First-principles data

Formula & Space group & Theory & Result \\
\hline
hexagonal WO$_3$ & P6/mmm & r2SCAN & cell volume V (12 atoms) 180.8 Å³ \\
Pd2PSb2Cl & P21 & PBEsol & cell volume V 239.9 Å³; number of formula units Z 2 \\
BaPtGa & P2$_1$3 & r2SCAN & cell volume V (Z = 4) 324.7 Å³ \\
antiperovskite Sc$_3$AlC & Pm-3m & PBEsol & cell volume V 89.15 Å³; number of formula units Z 1 \\
BaTeO3 & Pm-3m & r2SCAN+rVV10 & cell volume V (Z = 1) 78.95 Å³ \\
ZnNiTe & R3m & r2SCAN+rVV10 & cell volume V (hexagonal axes, 18 atoms) 346.3 Å³ \\
Sr$_4$CaCu & P4/mmm & PET-OMAD-S (machine-learned potential) & cell volume V (6 atoms) 241.7 Å³ \\
ReSi$_{18}$N$_{30}$H$_{11}$ & P1 & r2SCAN & cell volume V (60 atoms) 612.0 Å³ \\
BaCuSeF & P4/nmm & HSE06 & cell volume V 165.3 Å³; number of formula units Z 2 \\
Hg2Mn2OF6 & Fd-3m & r2SCAN & cell volume V 1221 Å³; number of formula units Z 8 \\
β-brass (CuZn) & - & r2SCAN & cell volume V 24.86 Å³; number of formula units Z 1 \\
ordered Zr$_{0.25}$Ti$_{0.75}$O$_2$ & C222 & PBE & cell volume V (24 atoms) 297.6 Å³; volume per atom 12.40 Å³ \\